Calculated properties

At the r²SCAN+rVV10 with HSE06 band edges level, a Hg_{Cu} center in stannite Cu2HgSnTe4 (under the most favorable growth conditions for the defect) (remark: further charges may be stable) shows a formation energy with Fermi level at valence band top (charge +1) of 0.06 eV and a formation energy with Fermi level at valence band top (charge 0) of 0.44 eV. According to r²SCAN+rVV10, BaSn2S5 (Pccn) has an electron effective mass of 0.48 m_e. At the r²SCAN+rVV10 level, C12H7CuN6O2 (P21) shows an electron mass (along a) of 4.3 m_e and an electron mass (normal to the ab plane) of 37 m_e. According to r2SCAN meta-GGA, NaAg2BiO4 (P4/nmm) has a reflectance (450 nm) of 22 %, a reflectance (550 nm) of 18 %, a reflectance (633 nm) of 20 % and a reflectance (650 nm) of 20 %. At the HSEsol level, Mg2Cd2CoCu3 (P4mm) (periodic 1/1 multilayer) shows a magnetic moment of 0.21 μB/atom. According to HSE06 hybrid DFT, schafarzikite-type NiSb2O4 has a theoretical band gap of 3.01 eV. According to r2SCAN meta-GGA, the W_{Hf}-V_{Hf} associate in HfZrO4 (HZO) (Pc) (chemically ordered alloy) (remark: W_Hf–v_Hf can rearrange into a lower defect; a level of W_Hf–v_Hf may be missing) has a transition level above valence band (-2/-3) of 3.24 eV. At the r2SCAN meta-GGA level, Li3BaP2 (C2/m) shows an energy above hull of 5 meV/atom, a cohesive energy of 3.22 eV/atom and a density of 3.09 g/cm³.